DFT results

compound  symmetry  method  ΔEf [eV per atom]
Ca2Co3Rh2B4  Fmmm  r2SCAN meta-GGA  -0.4
Nd2SBr2  R-3m  rev-vdW-DF2  -2.0
Hf2CuGe  P4/mmm  MACE-MPA-0 (machine-learned potential)  -0.3
Tl2MgNiF6  Fm-3m  r2SCAN+U  -2.6